Within r2SCAN+rVV10, lithium tartrate (space group Cc) is found to have an electron effective mass m* of 4.30 m0. Within r2SCAN+D3(BJ), ordered AlP0.75As0.25 (space group R3m) is found to have an electron effective mass m* of 0.32 m0.